Ga4Sb2O9 (Pbam) | r²SCAN | heat of formation -1.86 eV per atom